DFT results

Q: What does r2SCAN+rVV10 give for trigonal CaMg$_{5}$Sb$_{4}$ in P-3m1?
A: The average electron effective mass is 0.33 m_e.

Q: What does HSE06 with spin–orbit coupling give for electrons as charge carriers in monoclinic SrTi(AsO$_{4}$)$_{2}$ in C2/m?
A: The thermoelectric power (TEP) at 900 K with doping of 1e+18 per cubic centimetre is -704 uV/K, the thermoelectric power (TEP) at 900 K with doping of 1e+19 per cubic centimetre is -506 uV/K, the thermoelectric power (TEP) at 900 K with doping of 1e+20 per cubic centimetre is -308 uV/K and the thermoelectric power (TEP) at 900 K with doping of 1e+21 per cubic centimetre is -122 uV/K.